Calculated properties

PBEsol+DMFT gives ordered Mg0.5Cd0.5CoNiIn in P-4m2, no. 115 (superlattice with 1/1 periodicity) a Sommerfeld coefficient γ of 13.604 mJ/(mol K²).